{"compound": "Mg₅S₂SeTe₂", "space_group": "R3m", "method": "HSE06", "electron effective mass m* [m0]": 0.24}
{"compound": "1T-Lu2CCl2", "space_group": "P-3m1", "method": "HSE06+D3(BJ)", "electron effective mass m* [m0]": 0.42}
{"compound": "Cs2U3S8", "space_group": "C2/m", "method": "r2SCAN+rVV10", "electron effective mass m* [m0]": 1.10}
{"compound": "K₆OSe₂", "space_group": "P3̄m1", "method": "r2SCAN+rVV10", "electron effective mass m* [m0]": 0.36}
{"compound": "SnLi₂K₂Te₄", "space_group": "C222", "method": "HLE17", "electron effective mass m* [m0]": 0.51}
{"compound": "Bi₄Pd₄Zr₃", "space_group": "I4̄2m", "method": "r2SCAN", "electron effective mass m* [m0]": 0.27}
{"compound": "ZnBa₂PN", "space_group": "P2₁/m", "method": "r2SCAN+rVV10", "electron effective mass m* [m0]": 0.74}
{"compound": "Ca4MgZnO6", "space_group": "C2/m", "method": "PBEsol", "electron effective mass m* [m0]": 0.40}